[r2SCAN+rVV10] diarsenic trisulfide (As₂S₃) (No. 199): unit-cell volume = 835.4 Å³, number of atoms in the cell = 20, volume per atom = 41.77 Å³
[PET-OMat-S (machine-learned potential)] VMgNaO₄ (No. 63): unit-cell volume (28 atoms) = 348.4 Å³, volume per atom = 12.44 Å³
[DFT (PBEsol)] Ga₃InGe₄O₁₄ (No. 166): unit-cell volume (hexagonal axes) = 651.6 Å³, number of atoms in the cell = 66
[MACE-MPA-0 (machine-learned potential)] MgCsP (No. 129): unit-cell volume (6 atoms) = 179.8 Å³
[r2SCAN-L] WTaCN (No. 25): unit-cell volume = 42.96 Å³, number of formula units Z = 1, volume per atom = 10.74 Å³
[DFT (r2SCAN)] CuCeGe (No. 194): unit-cell volume = 127.1 Å³, number of formula units Z = 2
[DFT (PBEsol)] Al₄P₂AsSb (No. 160): unit-cell volume (hexagonal axes) = 552.9 Å³, number of atoms in the cell = 24
[DFT (r2SCAN)] iron diboride (FeB₂) (No. 59): unit-cell volume = 45.54 Å³, number of formula units Z = 2, volume per atom = 7.590 Å³
[DFT (r2SCAN)] Pb₂Sn₂P₂BrCl (No. 10): unit-cell volume = 222.2 Å³, number of atoms in the cell = 8
[DFT (LDA)] AlIn₃N₃Sb (No. 25): unit-cell volume (Z = 1) = 139.9 Å³
[MACE-MPA-0 (machine-learned potential)] Pt₂Y₇Se₂ (No. 44): unit-cell volume = 564.4 Å³, number of atoms in the cell = 22, volume per atom = 25.66 Å³
[DFT (PBEsol)] HfPd₅ (No. 65): unit-cell volume (12 atoms) = 182.7 Å³